Simulation summary

Se in P21; LDA (remark: doubtful); volume of the unit cell: 96.75 Å³; number of atoms in the cell: 4
Cu2NiO2F in P-3m1; PBE+U; volume of the unit cell (12 atoms): 123.5 Å³